Crystal & Symmetry & Functional & Remark & Result \\
\hline
scandium indium aluminum nitride (Sc$_2$InAlN$_4$) & R$\bar{3}$m & LDA & - & unit cell volume (hexagonal axes) 254.0 Å³; number of atoms in the cell 24 \\
hcp Cd & P63/mmc & PET-MAD-S 1.6 (machine-learned potential) & doubtful: it relaxed to a cell whose proportions differ from the given one's by over 8% & cell volume (2 atoms) 44.54 Å³ \\
magnesium aluminum oxide spinel & - & BLYP & - & cell volume (56 atoms) 553.3 Å³ \\
MgCd5O6 & P31m & GGA-PBEsol & - & volume of the unit cell (Z = 1) 185.6 Å³; volume per atom 15.46 Å³ \\
Be$_2$Cu$_4$SnGeS$_8$ & C2 & GGA-PBEsol & doubtful: it relaxed to a cell whose proportions differ from the given one's by over 8% & conventional cell volume 560.6 Å³; number of formula units Z 2 \\
Ba3In2Ge4 & C2/m & r²SCAN & - & volume of the conventional unit cell (18 atoms) 527.0 Å³; volume per atom 29.28 Å³ \\
La-Au-Zn-Ga compound LaAu$_2$ZnGa & F222 & MACE-MPA-0 (machine-learned potential) & - & unit-cell volume (Z = 4) 429.4 Å³ \\
PbSiGe2 & R3m & PET-OMat-S (machine-learned potential) & - & cell volume V (hexagonal axes, 12 atoms) 327.6 Å³ \\
Ga$_3$AlSbP$_3$ & Pm & r2SCAN+rVV10 & - & unit cell volume 176.7 Å³; number of formula units Z 1 \\
lead zirconium hafnium oxide (Pb$_3$ZrHf$_2$O$_9$) & Cmm2 & MACE-MPA-0 (machine-learned potential) & - & volume of the conventional unit cell 443.4 Å³; number of formula units Z 2 \\
potassium chromium platinum fluoride (K$_4$CrPtF$_{12}$) & R$\bar{3}$m & PET-OMat-S (machine-learned potential) & - & volume of the unit cell (hexagonal axes, Z = 3) 903.4 Å³; volume per atom 16.73 Å³ \\
indium scandium nitride (InScN$_2$) & R3m & GGA-PBEsol & - & volume of the conventional unit cell (hexagonal axes) 177.1 Å³; number of formula units Z 3 \\
vanadium niobium oxide (VNbO$_4$) & P$\bar{4}$2$_1$m & SevenNet-l3i5 (machine-learned potential) & - & unit-cell volume (12 atoms) 139.5 Å³ \\
GaAlAsSb & R3m & SevenNet-l3i5 (machine-learned potential) & - & unit cell volume (hexagonal axes) 317.0 Å³; number of formula units Z 3 \\
MgPtSi & P4/nmm & LDA & - & unit-cell volume (6 atoms) 99.36 Å³ \\
Nb-W compound NbW$_3$ & P4/mmm & PET-OMAD-S (machine-learned potential) & - & cell volume 64.39 Å³; number of formula units Z 1; volume per atom 16.10 Å³ \\
InGe$_2$Se & P3m1 & HSE06+D3 & - & volume of the conventional unit cell 201.4 Å³; number of atoms in the cell 8 \\
Ta-Ni-Pd-Au compound TaNiPdAu & F222 & EAM (force field) & - & unit-cell volume 244.0 Å³; number of atoms in the cell 16 \\
zinc metagermanate (ZnGeO$_3$) & Pnma & r²SCAN & - & unit cell volume (20 atoms) 185.2 Å³ \\
Mg$_2$Ru(CN)$_6$ & P$\bar{3}$1m & r2SCAN+rVV10 & - & cell volume (15 atoms) 206.0 Å³ \\
Hf-Zr-Nb-Pd compound HfZrNbPd & P4mm & r²SCAN & - & cell volume V 76.32 Å³; number of atoms in the cell 4; volume per atom 19.08 Å³ \\
ScGeSbTe$_4$ & I$\bar{4}$m2 & GGA-PBE & - & unit-cell volume 439.5 Å³; number of formula units Z 2; volume per atom 31.39 Å³ \\
Hg$_2$Zn$_2$Se$_3$Te & C2 & r²SCAN & - & unit cell volume 436.1 Å³; number of formula units Z 2 \\
nickel zirconium fluoride (NiZrF$_6$) & R$\bar{3}$ & r2SCAN+U & - & unit cell volume (hexagonal axes, 24 atoms) 345.4 Å³ \\
manganese ruthenium bromide (MnRuBr$_6$) & P312 & r2SCAN+U+rVV10 & - & unit cell volume (8 atoms) 219.3 Å³ \\
Ca-Bi compound CaBi & P6$_3$/mmc & GGA-PBEsol & - & volume of the conventional unit cell (Z = 2) 134.9 Å³ \\
Ba2MnTcO6 & P-6m2 & r2SCAN+U & - & cell volume V (20 atoms) 285.8 Å³ \\
cooperite (platinum monosulfide) & - & r2SCAN+rVV10 & - & cell volume V (4 atoms) 73.80 Å³; volume per atom 18.45 Å³ \\
RuAsSe & P2$_1$ & r²SCAN & - & cell volume V 212.8 Å³; number of formula units Z 4 \\
tantalum molybdenum oxide (Ta$_2$MoO$_8$) & Cmm2 & GGA-PBEsol & - & unit cell volume (Z = 2) 303.7 Å³; volume per atom 13.80 Å³ \\
InAl$_2$P$_2$N & I$\bar{4}$m2 & LDA & - & unit cell volume 206.1 Å³; number of formula units Z 2 \\
AlBN2 & C2/m & rev-vdW-DF2 & - & unit-cell volume (Z = 4) 174.4 Å³ \\